A (10-11)-oriented surface of Ca4NiO6 in #167 (outermost layer Ca, subsurface O, from the bulk band edges) was studied in r2SCAN+U, where its surface ionization potential (IP) equals 5.12 eV. A (110)-oriented surface of Ca3Mn2O12Si3 in #88 (outermost layer a half layer of O, subsurface 3 O, from the bulk band edges) was studied in hybrid DFT (HSE06), where its surface ionization potential (IP) equals 6.78 eV.